Formula  Space group  System  Functional  Remark  Surface energy per unit area [J/m2]
Ti3CO  C2/c  (100) surface  r²SCAN  -  2.0
hexagonal ThAl3(10-11) surface  P63/mmc  -  r²SCAN  -  1.3
K3YV2O8  P-3m1  (01-12) surface, ending in O over KO  r²SCAN  -  0.5
TmMn6Ge6  P6/mmm  (20-21) surface  r²SCAN  -  1.5
sulvanite-type copper vanadium telluride(100) surface  P-43m  -  r2SCAN+rVV10  may be polar  0.7
monoclinic Rb(O2)3(111) surface  C2/c  -  r²SCAN  perhaps lowered by a distortion  0.1
orthorhombic KTlBr4(101) surface  Pnma  -  r2SCAN+rVV10  -  0.1
arsenopyrite-type rhodium diantimonide(010) surface  -  -  r²SCAN  -  1.0